Crystal & Space group & Theory & Remark & Result \\
\hline
orthorhombic TaAgCs2Te4 & Fddd, #70 & r2SCAN+rVV10 & - & magnetic moment 0.00 μB per formula unit \\
tetragonal MnCrCaP2 & I-4m2, #119 & LDA & other calculations of this phase find no net moment & net moment 2.63 μB per formula unit \\